First-principles data

Crystal  Space group  Theory  Hole effective mass m_h* in the (001) plane [mₑ]
Li3NiOF3  P4/mmm, No. 123  r²SCAN+U  0.57